DFT results

With r2SCANh, we obtain for Ta3N5 [Cmcm] a unit-cell volume of 407.0 Å³ and a number of atoms in the cell of 32.

Calculations on La3Au2 [#139] with r2SCAN yield a unit cell volume (Z = 2) of 287.4 Å³.

Calculations on Ta5Mo [#164] with EAM (force field) yield a volume of the unit cell (Z = 1) of 105.2 Å³ and a volume per atom of 17.54 Å³.

Calculations on In4Al4PAs7 [#160] with r2SCAN yield a unit cell volume (hexagonal axes) of 1212 Å³ and a number of atoms in the cell of 48.

Calculations on Ti4Rh3 [#139] with r2SCAN yield a cell volume V (Z = 2) of 209.7 Å³.

Calculations on SbGaSSe2 [#160] with HSE06+D3 yield a conventional cell volume (hexagonal axes, Z = 3) of 388.3 Å³.

Calculations on VClBr3 [#31] with LDA yield a cell volume of 286.6 Å³, a number of formula units Z of 2 and a volume per atom of 28.66 Å³.

Calculations on MoRu2Si [#123] with PBEsol yield a unit cell volume (Z = 1) of 53.02 Å³ and a volume per atom of 13.26 Å³.

With MACE-MPA-0 (machine-learned potential), we obtain for ScInAlGaO6 [R3] a cell volume (hexagonal axes, Z = 3) of 327.0 Å³ and a volume per atom of 10.90 Å³.

With r2SCAN, we obtain for Y2S3 [#12] a unit cell volume (Z = 12) of 1570 Å³.

Calculations on WHfC2 [#187] with PBE yield a volume of the conventional unit cell (4 atoms) of 46.78 Å³ and a volume per atom of 11.70 Å³.

Calculations on WAsOF7 [P1] with r2SCAN+D4 yield a unit cell volume (10 atoms) of 149.4 Å³ and a volume per atom of 14.94 Å³.

Calculations on InAlPSb [#156] with PBEsol yield a unit cell volume of 108.9 Å³ and a number of formula units Z of 1.

Calculations on Co2Rh7 [#162] with r2SCAN yield a cell volume of 119.5 Å³ and a number of formula units Z of 1.

With PBE, we obtain for MgZn3O4 [#6] a unit cell volume of 98.75 Å³ and a number of formula units Z of 1.

With r2SCAN+rVV10, we obtain for ZrTaNbMoS8 [#25] a volume of the conventional unit cell of 240.4 Å³, a number of atoms in the cell of 12 and a volume per atom of 20.03 Å³.